1. Be2Si2P3Bi [C2]: PET-OMat-S (machine-learned potential) volume of the conventional unit cell (Z = 2) 305.3 Å³
2. Fe2Ni3Pd3 [R-3m]: r2SCAN volume of the conventional unit cell (hexagonal axes, 24 atoms) 307.0 Å³
3. Ti2Zn4O [P-3m1]: r2SCAN volume of the conventional unit cell 93.87 Å³, number of atoms in the cell 7
4. Co2C [P-31m]: r2SCAN volume of the conventional unit cell (9 atoms) 80.05 Å³
5. La4RhAl [F-43m]: r2SCAN volume of the conventional unit cell (Z = 16) 2815 Å³
6. K2PtS2 [Immm]: HSE12s+SOC volume of the conventional unit cell (Z = 2) 243.1 Å³
7. ScGa3HO5 [C2/m]: HSE06 volume of the conventional unit cell 528.4 Å³, number of formula units Z 4
8. La2B8O15 [P2/c]: r2SCAN volume of the conventional unit cell 434.5 Å³, number of atoms in the cell 50, volume per atom 8.690 Å³